[HSE06] CaMn₂NbO₆ (P1, #1): bulk elastic modulus = 140 GPa
[r2SCAN+U] Fe₂V₄O₁₃ (P2₁/c, #14): bulk elastic modulus = 40 GPa
[PET-OMat-S (machine-learned potential)] La₃MnSb₅ (P6₃/mcm, #193): bulk elastic modulus = 45 GPa
[r²SCAN] VNiRuGe (I4̄m2, #119): bulk elastic modulus = 231 GPa
[r²SCAN] ZrRhGa2 (Cmcm): bulk elastic modulus = 152 GPa
[GGA-PBEsol] PtSbTe (Pmn2₁, #31): bulk elastic modulus = 105 GPa
[r²SCAN] Ca2PdZn2 (Immm): bulk elastic modulus = 52 GPa
[r²SCAN] β-FeP₄: bulk elastic modulus = 147 GPa